Calculated properties

Co3 O14 P4 Zn1 in P21/c, No. 14
functional: r²SCAN+U
hole effective mass along the c axis: 31 m0

KEuO2 in P63/mmc
functional: DFT-r2SCAN
effective mass of holes in the a–b plane: 1.6 m0